Calculated properties

With r²SCAN, we obtain for Sr$_{2}$BiRuO$_{6}$ in P2$_{1}$/c, monoclinic a mean Bader atomic volume of strontium of 16.5 Å^3, a mean Bader atomic volume of bismuth of 16.6 Å^3, a mean Bader atomic volume of ruthenium of 10.0 Å^3 and a mean Bader atomic volume of oxygen of 13.8 Å^3. With r2SCAN+rVV10, we obtain for C$_{20}$H$_{20}$I$_{2}$N$_{8}$ in P$\bar{1}$, triclinic a mean Bader atomic volume of carbon of 10.2 Å^3, a mean Bader atomic volume of hydrogen of 5.9 Å^3, a mean Bader atomic volume of nitrogen of 15.7 Å^3 and a mean Bader atomic volume of iodine of 41.4 Å^3. With r²SCAN, we obtain for Y2Pt3Ga9 in C2/c a mean Bader atomic volume of yttrium of 15.6 Å^3, a mean Bader atomic volume of platinum of 22.9 Å^3 and a mean Bader atomic volume of gallium of 15.4 Å^3. Calculations on wolfram with r²SCAN yield a mean Bader atomic volume of tungsten of 15.9 Å^3.